Computed values

Th2Ni17-type Co17Yb2 by r²SCAN -> net moment 29.87 μB per formula unit
Bi6SnPbLiNa (space group P3m1) by r2SCAN+rVV10 -> net moment 0.00 μB per formula unit
Pb3BaS4 (space group R3m) by r2SCAN+rVV10 -> net moment 0.00 μB per formula unit
Rb2Sr2W2O9 (space group P-3m1) by r2SCANh -> net moment 0.00 μB per formula unit
α-lithium nitride by r²SCAN -> net moment 0.00 μB per formula unit
Cs2LuCl5 (space group Cmcm) by PBE -> net moment 0.00 μB per formula unit
PdIrB (space group Fdd2) by r²SCAN -> net moment 0.00 μB per formula unit
MnCr2B4 (space group Immm) by BEEF-vdW (remark: other calculations of this phase find no net moment) -> net moment 1.35 μB per formula unit
Sn4Ru7Ti4 (space group P-43m) by r²SCAN -> net moment 0.00 μB per formula unit
C15 Co2Ti (space group Fd-3m) by LDA -> net moment 0.00 μB per formula unit
Zr3Lu7Sb7 (space group P4/nmm) by r2SCAN+rVV10 -> net moment 0.00 μB per formula unit
BaAl2Si2 (space group Pnma) by r2SCAN+D3 -> net moment 0.00 μB per formula unit
Al2Pd3La (space group P6mm) by r²SCAN -> net moment 0.00 μB per formula unit
NiPd3Co3 (space group R3m) by PBEsol (remark: another spin order may be lower) -> net moment 6.72 μB per formula unit
ScBiSe3 (space group P2/m) by r2SCAN+rVV10 -> net moment 0.00 μB per formula unit
GaInHgSe4 (space group I-4) by r2SCAN+rVV10 -> net moment 0.00 μB per formula unit
Cs2LiIr(CN)6 (space group Fm-3m) by r2SCAN+rVV10 -> net moment 0.00 μB per formula unit
AuNiPd2 (space group R-3m) by HSE12s -> net moment 1.89 μB per formula unit
Al15Ga16BAs32 (space group I-42m) by r2SCANh -> net moment 0.00 μB per formula unit
Sn4MnTe4Se (space group I4) by PBEsol (remark: another spin order may be lower) -> net moment 5.0 μB per formula unit
PaCuTlSe3 (space group Cmcm) by r2SCAN+rVV10 -> net moment 0.00 μB per formula unit
Fr2KSb (space group P4/nmm) by r2SCAN+rVV10 -> net moment 0.00 μB per formula unit
Ga3InO6 (space group P-1) by r²SCAN -> net moment 0.00 μB per formula unit
Mg3In2N (space group P-3m1) by r²SCAN -> net moment 0.00 μB per formula unit
Eu2STe (space group Pmc2_1) by r2SCAN+SOC (remark: another spin order may be lower) -> net moment 13.96 μB per formula unit
Mn3Sn2Sb (space group Cmcm) by r²SCAN -> net moment 10.12 μB per formula unit
ZnRh14Ni (space group Amm2) by r²SCAN -> net moment 0.00 μB per formula unit
Sc3Sb2Te (space group Immm) by r²SCAN -> net moment 0.00 μB per formula unit
(NH4)2Cd(NH3)2(C2O4)Cl2 (space group P2/c) by r2SCAN+rVV10 -> net moment 0.00 μB per formula unit
LiIn3 (space group P63/mmc) by PBE -> net moment 0.00 μB per formula unit
La2Ir (space group P42/mnm) by r²SCAN -> net moment 0.00 μB per formula unit
LuScO3 (lutetium scandate) (space group P6_3cm) by r²SCAN -> net moment 0.00 μB per formula unit